Simulation summary

crystal & space group & system & theory & remark & result \\
\hline
Rb2KSbF6 & Fm-3m & - & r2SCAN & - & density 3.60 g/cm³; energy above competing phases 105 meV/atom; cohesive energy 3.76 eV/atom \\
HfS3 & Cmcm & - & r2SCAN+rVV10 & - & calculated layer band gap 1.46 eV; calculated layer least direct gap 1.49 eV; calculated layer band gap with spin-orbit coupling 1.46 eV \\
CuScO$_2$ (11$\bar{2}$0) (P6$_3$/mmc) covered by ScRh$_3$ (100) (Pm$\bar{3}$m) & - & - & r2SCAN+rVV10 with HSE06 band edges & this method failed a lab check: a barrier's change between two metals on one substrate & electron barrier 1.66 eV; hole barrier 1.99 eV \\
rhombohedral NaLuS$_2$ & R$\bar{3}$m & T = 600 K & r2SCAN & - & median speed (heat carriers along the worst direction) 1.8 km/s; median lifetime (heat carriers along the worst direction) 15 ps \\
Na (110) (Im$\bar{3}$m) on Nb$_3$S$_4$ (10$\bar{1}$0) (P6$_3$/m), fit 2 & - & - & r2SCAN+rVV10 & - & work of separation 1.23 J/m²; shortest distance across 2.68 Å; contact potential -2.11 eV \\
tetragonal MnPd$_4$Au$_3$ & I4/mmm & - & r2SCAN + spin-orbit coupling & - & magnetic anisotropy constant -0.23 MJ/m³; spin magnetisation 0.44 T \\
orthorhombic TlF$_3$ & Pnma & holes & r2SCAN + spin-orbit coupling & The holes are so heavy that they may hop rather than move in bands, which the calculation assumes & Seebeck coefficient at 900 K (doping 1e+18 per cm³) 904 μV/K; Seebeck coefficient at 900 K (doping 1e+19 per cm³) 706 μV/K; Seebeck coefficient at 900 K (doping 1e+20 per cm³) 508 μV/K; Seebeck coefficient at 900 K (doping 1e+21 per cm³) 309 μV/K \\
monoclinic Tl$_3$Cu$_2$O$_4$ & C2/c & - & r2SCAN & - & hole mass (at 13° from c) 1.4 m_e; hole mass (at 13° from the normal to the bc plane) 3.0 m_e; hole mass (along b) 4.6 m_e \\